compound	space group	theory	result
Ca2AuGe2	C2/m	r2SCAN meta-GGA	resistivity times mean free path along worst axis 61.9 ×10⁻¹⁶ Ω m²
Ba2PdPt4Sn3	P-4m2	r2SCAN meta-GGA	resistivity times mean free path along worst axis 35.2 ×10⁻¹⁶ Ω m²
Pd8GaSb2	C2/m	r2SCAN meta-GGA	resistivity times mean free path along worst axis 20.3 ×10⁻¹⁶ Ω m²
Mg3Pd4Al7	C2/m	r2SCAN meta-GGA	resistivity times mean free path along worst axis 22.6 ×10⁻¹⁶ Ω m²
LaFe12B6	R-3m	r2SCAN meta-GGA	resistivity times mean free path along worst axis 19.1 ×10⁻¹⁶ Ω m²; spin polarisation of current 58 %
Ti4CoGe	P4/mcc	r2SCAN meta-GGA	resistivity times mean free path along worst axis 22.7 ×10⁻¹⁶ Ω m²
Zr4Ga2CN	P-3m1	r2SCAN meta-GGA	resistivity times mean free path along worst axis 30.6 ×10⁻¹⁶ Ω m²
Fe4Rh3Pt2	C2/m	r2SCAN meta-GGA	resistivity times mean free path along worst axis 16.6 ×10⁻¹⁶ Ω m²; spin polarisation of current 55 %
La2Zn3GaGe4	P-4m2	r2SCAN meta-GGA	resistivity times mean free path along worst axis 72.4 ×10⁻¹⁶ Ω m²
AlTa2Te4	P21/c	r²SCAN+rVV10	resistivity times mean free path along worst axis 409 ×10⁻¹⁶ Ω m²
ScCu2Zn4	I4/mmm	r2SCAN meta-GGA	resistivity times mean free path along worst axis 13.5 ×10⁻¹⁶ Ω m²
Nb2WRh9	P4/mmm	r2SCAN meta-GGA	resistivity times mean free path along worst axis 11.5 ×10⁻¹⁶ Ω m²
LaTaAsO	P4/nmm	r2SCAN meta-GGA	resistivity times mean free path along worst axis 149 ×10⁻¹⁶ Ω m²; spin polarisation of current -1 %
FeZnGe	Pmmm	r2SCAN meta-GGA	resistivity times mean free path along worst axis 80.3 ×10⁻¹⁶ Ω m²
Sn6PTe3Se2	C2/m	r²SCAN+rVV10	resistivity times mean free path along worst axis 29.1 ×10⁻¹⁶ Ω m²
SrNiPdGa	R3m	r2SCAN meta-GGA	resistivity times mean free path along worst axis 52.7 ×10⁻¹⁶ Ω m²
Ca3Y5S8	R-3m	r2SCAN meta-GGA	resistivity times mean free path along worst axis 21.2 ×10⁻¹⁶ Ω m²
K2Ta3WO12	R-3m	r2SCAN meta-GGA	resistivity times mean free path along worst axis 134 ×10⁻¹⁶ Ω m²; spin polarisation of current -100 %
La2Ni4AlSi	P-3m1	r2SCAN meta-GGA	resistivity times mean free path along worst axis 23.5 ×10⁻¹⁶ Ω m²
Co2IrPd	P4/mmm	r2SCAN meta-GGA	resistivity times mean free path along worst axis 11.9 ×10⁻¹⁶ Ω m²; spin polarisation of current 33 %
Ti3Ni2Au	P-3m1	r2SCAN meta-GGA	resistivity times mean free path along worst axis 28.6 ×10⁻¹⁶ Ω m²
LaRu2AsN	Cmcm	r2SCAN meta-GGA	resistivity times mean free path along worst axis 25.5 ×10⁻¹⁶ Ω m²
La2Pd6GaB	Pmmn	r2SCAN meta-GGA	resistivity times mean free path along worst axis 27.7 ×10⁻¹⁶ Ω m²
Mn3RhAl4	P2/m	r2SCAN meta-GGA	resistivity times mean free path along worst axis 24.7 ×10⁻¹⁶ Ω m²
Li6HgSn	R-3m	r2SCAN meta-GGA	resistivity times mean free path along worst axis 19.3 ×10⁻¹⁶ Ω m²
TaVGaC	P-6m2	r2SCAN meta-GGA	resistivity times mean free path along worst axis 61.4 ×10⁻¹⁶ Ω m²
Ni2MnSe6	C2/m	r²SCAN+rVV10	resistivity times mean free path along worst axis 36.7 ×10⁻¹⁶ Ω m²; spin polarisation of current 62 %
Sc4TiCu5	P4/mmm	r2SCAN meta-GGA	resistivity times mean free path along worst axis 21.3 ×10⁻¹⁶ Ω m²; spin polarisation of current -21 %
CaZn2In	Pmma	r2SCAN meta-GGA	resistivity times mean free path along worst axis 17.7 ×10⁻¹⁶ Ω m²
Y2Mg3Zn2	C2/m	r2SCAN meta-GGA	resistivity times mean free path along worst axis 20.5 ×10⁻¹⁶ Ω m²
W2Rh5Pt5	C2/m	r2SCAN meta-GGA	resistivity times mean free path along worst axis 17.2 ×10⁻¹⁶ Ω m²
SrAu2Ga5	C2/m	r2SCAN meta-GGA	resistivity times mean free path along worst axis 19.4 ×10⁻¹⁶ Ω m²